Simulation summary

compound; space group; method; electrons' onset of fast impact ionisation by G0W0 [eV]; calculated band gap by G0W0, as the ionisation rates use it [eV]; holes' onset of fast impact ionisation by G0W0 [eV]; lifetime of electrons 15 eV above the conduction bottom by G0W0 [fs]
KInBr4; Pnna; G0W0@r2SCAN; 11.04; 5.83; 12.0; 1.72